Computed values

1. α-quartz SiO2 (P3221), F on O's site next to a vacancy of Si: DFT-HSE06 transition level above valence band (+1/0) 2.65 eV, transition level below conduction band (+1/0) 5.13 eV, transition level above valence band (0/-1) 3.64 eV, transition level below conduction band (0/-1) 4.15 eV, transition level above valence band (-1/-2) 4.71 eV, transition level below conduction band (-1/-2) 3.07 eV
2. cubic ordered BaZr0.5Ti0.5O3 (Fm-3m), Ti(Zr) center: DD-RSH-CAM transition level above valence band (+2/0) 1.67 eV, transition level below conduction band (+2/0) 3.21 eV, transition level above valence band (0/-1) 4.04 eV, transition level above valence band (-1/-2) 4.19 eV
3. cubic GaP, V(Ga) center: DFT-HSE06 (remark: further charges may be stable) transition level above valence band (+3/+1) 0.42 eV, transition level below conduction band (+3/+1) 1.84 eV, transition level above valence band (+1/-2) 1.06 eV, transition level below conduction band (+1/-2) 1.21 eV, transition level above valence band (-2/-3) 1.30 eV, transition level below conduction band (-2/-3) 0.97 eV
4. monoclinic N2 O3 Ti3 (Cm), S(N) center, Wyckoff site 2a, x = 0.82, y = 0, z = 0.06: DD-RSH-CAM (remark: further charges may be stable) transition level above valence band (+1/0) 3.22 eV